When Li7Co3Mn2O12 (C2/m) is calculated with r2SCAN+U shifted to the HSE06 gap, the refractive index at 589 nm normal to the ab plane is 2.17, the index of refraction along a at a wavelength of 589 nm is 2.36 and the refractive index n_b at 589 nm is 2.36. When CuEr₂KSe₄ (Cmcm) is calculated with DFT (r2SCAN) (remark: 4f levels left out), the energy above hull (E_hull) is 0.0 meV atom⁻¹ and the theoretical density is 6.25 g cm⁻³. When Fe₂La₃P₂N₃ (I4/mmm) is calculated with DFT (r2SCAN), the bulk elastic modulus is 157 GPa. When the HgN₂(010) surface (C2/m) (8.7 Å thick) is calculated with DFT (PBEsol), the surface energy γ is 0.03 J/m². When AuNb₄C₂As (P6̄m2) is calculated with DFT (r2SCAN), the average Bader volume per Nb atom is 12.7 Å3, the average Bader volume per Au atom is 23.7 Å3, the average Bader volume per C atom is 11.7 Å3 and the average Bader volume per As atom is 19.7 Å3. When Cu₂SiSe₂S (Cmc2₁) is calculated with DFT (r2SCAN), the electron effective mass along [001] is 0.22 mₑ, the m_e*[100] is 0.41 mₑ and the electron m* (∥ b) is 0.46 mₑ. We ran DFT (r2SCAN) on Hf4AlSnC2 (P-6m2) and found that its phonon cutoff energy is 78 meV. We ran DFT (r2SCAN) on the Al₄Zn₃Zr(112) surface (P4/mmm) and found that its workfunction is 4.20 eV. When ordered Sn₀.₅Si₀.₅F₃ (C2/c) (T = 300 K) is calculated with DFT (r2SCAN), the a-axis lattice thermal conductivity of a single 100 nm grain is 1.1 W m-1 K-1, the b-axis lattice thermal conductivity of a single 100 nm grain is 0.78 W m-1 K-1 and the single-grain lattice thermal conductivity κ_l (c axis, 100 nm grain) is 1.0 W m-1 K-1. We ran DFT (r2SCAN) on La2ZnGa7 (P-4m2) and found that its electronic DOS at the Fermi energy is 0.27 per eV per atom. We ran r2SCAN+U on Ti₃Fe₃Bi₇O₂₁ (Cm) and found that its energy above hull (E_hull) is 30 meV atom⁻¹, its theoretical density is 7.84 g cm⁻³ and its formation energy per atom including spin-orbit coupling is -1.854 eV/atom. We ran hybrid DFT (HSE06) on ScRbSe₂ (R3̄m) and found that its calculated minimum direct band gap is 3.12 eV and its calculated band gap in the presence of spin-orbit coupling is 2.13 eV. We ran r2SCAN + SOC on SnRhNiTi (I4̄m2) and found that its net spin magnetization is 0.20 T. We ran r2SCAN+U+rVV10 on Cs2CrVBr6 (C2/m) and found that its energy above hull (E_hull) is 2 meV atom⁻¹ and its theoretical density is 4.51 g cm⁻³. When the Mg₄CuO₅(301̄) surface (C2/m) is calculated with r2SCAN+U, the surface ionization potential (IP) is 4.79 eV. When Hg₄Mg₂SeS₅ (Cm) is calculated with SOGGA, the effective mass of electrons is 0.07 mₑ.